{"compound": "cubic Cs2TiF6", "space_group": "Fm-3m", "method": "HSE06", "calculated lowest direct bandgap [eV]": 7.37}